First-principles data

A N_S center in orthorhombic BaRh2Ge4S6 (Pbca) (8c site at fractional coordinates (0.01, 0.11, 0.96), growth optimized for forming this defect) was studied in r2SCAN with HSE06 band edges (remark: further charges may be stable), where its E_form (EF at midgap) equals 1.81 eV.

A Sb_Bi center in stibnite-type BiSbSe3 (defect formation energy minimized over growth conditions) was studied in r2SCAN+rVV10 with HSE06 band edges (remark: further charges may be stable), where its E_form (EF at midgap) equals -0.02 eV.